At the r²SCAN level, BiNaSe2 (R-3m) shows a unit cell volume (hexagonal axes, 12 atoms) of 322.9 Å³.
According to r²SCAN, CoNi2Te2 (Ibam) has a unit cell volume (Z = 4) of 323.8 Å³.
According to r²SCAN, GaInGe2O7 (Imma) has a unit cell volume (Z = 4) of 440.8 Å³.
According to r2SCAN+U, Mn2P4O13 (P21/c) has a unit cell volume of 936.3 Å³, a number of formula units Z of 4 and a volume per atom of 12.32 Å³.